{"formula": "Ga5P3As2", "sg": "C2", "case": "+2.25% shear strain between [010] and [001]", "xc": "r2SCAN", "energy relative to the unstrained structure [meV/atom]": 2.298, "shear stress [GPa]": 1.534}
{"formula": "CoMoO₃(SeO₃)·H₂O", "sg": "P1̄", "xc": "r2SCAN+U and HSE06", "highest polar longitudinal optical phonon frequency [1/cm]": 3476}
{"formula": "Ta₅Ge₃B", "sg": "P6₃/mcm", "xc": "r2SCAN", "calculated density [g/cm³]": 13.81, "decomposition energy ΔE_d (compound minus competing phases) [meV/atom]": 12, "crystal binding energy relative to isolated atoms [eV atom⁻¹]": 6.90, "electronic density of states at the Fermi level N(E_F) [per eV per atom]": 0.43}
{"formula": "Zr₆RuIn₂", "sg": "P6̄2m", "xc": "r2SCAN", "average interband contribution to Im(ε) in the 800–2500 nm range": 37}
{"formula": "RuAl₃Co₂", "sg": "P3m1", "xc": "PBEsol+DMFT", "largest persistent d-electron local moment in the paramagnet [Bohr magnetons]": 1.052, "maximum short-time (τ = 0) d-shell moment [Bohr magnetons]": 1.716, "quasiparticle mass enhancement": 2.190}
{"formula": "NbNi₄Ru", "sg": "F4̄3m", "xc": "r2SCAN", "unscreened Drude plasma frequency ħω_p [eV]": 3.47, "lowest plasmon energy [eV]": 9.52, "plasmonic figure of merit −ε′/ε″ at 633 nm": 0.05, "opaque-surface solar absorptance α_sol [%]": 34, "daylight transmission at 10 nm thickness [%]": 13, "average interband contribution to Im(ε) in the 800–2500 nm range": 69}
{"formula": "ZnCd₃STe₃", "sg": "Cm", "xc": "r2SCAN", "calculated density [g/cm³]": 5.515, "⟨d_NN⟩ [angstrom]": 2.554, "lattice parameter a [angstrom]": 8.854, "unit-cell edge length b [angstrom]": 8.907, "lattice constant c [angstrom]": 7.617, "β (conventional cell) [degrees]": 125.0}
{"formula": "C₁₇H₁₆N₂", "sg": "P1̄", "case": "N-site vacancy, Wyckoff position 2i (0.17, 0.87, 0.19), chemical potentials set by the decomposition products", "xc": "r2SCAN+rVV10 with HSE06 band edges", "formation energy (E_F = E_g/2) [eV]": 0.08}
{"formula": "Ce(HPO₃)₂", "sg": "P3̄m1", "xc": "r2SCAN+rVV10", "5d-projected electron count per Ce site in the occupied bands": 1.4, "centre of gravity of the occupied Ce 5d states with respect to the top of the valence band [eV]": -3.52, "4f-projected electron count per Ce site in the occupied bands": 0.8, "centre of gravity of the occupied Ce 4f states with respect to the top of the valence band [eV]": -1.92, "1s-projected electron count per H site in the occupied bands": 1.0, "centre of gravity of the occupied H 1s states with respect to the top of the valence band [eV]": -3.69}
{"formula": "FePd₉Sn₂", "sg": "P4/mmm", "xc": "r2SCAN with spin–orbit coupling", "magnetocrystalline anisotropy energy per unit volume [MJ/m³]": -0.39, "MAE [meV per magnetic atom]": -0.45, "magnetization due to electron spin [T]": 0.30}
{"formula": "Bi₂Ge₂Se₅", "sg": "P3̄m1", "xc": "r2SCAN+rVV10", "heat of formation [eV atom⁻¹]": -0.3}
{"formula": "Sr₃Ta₂O₈", "sg": "C2/c", "case": "temp. 600 K", "xc": "r2SCAN", "lattice thermal conductivity κ_L [W/(m·K)]": 2.2, "κ_lat without phonon-isotope scattering [W/(m·K)]": 2.2, "κ_ph with boundary scattering for 100 nm grains [W/(m·K)]": 1.8, "thermal diffusivity of the lattice [mm²/s]": 0.89, "volumetric heat capacity at constant volume [MJ/(m³ K)]": 2.53, "heat-capacity-weighted anharmonic phonon linewidth as a percentage of frequency": 5.3}